Simulation summary

orthorhombic NbMo (Imma, no. 74) by DFT-r2SCAN → volume of the unit cell (8 atoms) 133.7 Å³
cubic LiSr4B3N6 (Im-3m, no. 229) by r2SCAN+SOC → volume of the unit cell 412.7 Å³, number of atoms in the cell 28